DFT results

- wurtz-stannite AgCd2GaS4: r2SCAN Fröhlich coupling constant αh 1.4, electron polaron coupling constant α 0.52
- ordered CdTe0.5Se0.5 in P-4m2, no. 115: r2SCAN Fröhlich coupling constant αh 0.75, electron polaron coupling constant α 0.33
- orthorhombic indium vanadate: r2SCAN Fröhlich coupling constant αh 2.8, electron polaron coupling constant α 4.2